Calculated properties

tetragonal Ga2NbTa2 (P4/mbm, No. 127) by PBEsol+DMFT → electronic heat capacity coefficient γ 4.240 mJ/(mol K²)
tetragonal AgCu2F4 (P-42m, No. 111), pressurized to 1 GPa by PBEsol+DMFT → electronic heat capacity coefficient γ 63.049 mJ/(mol K²)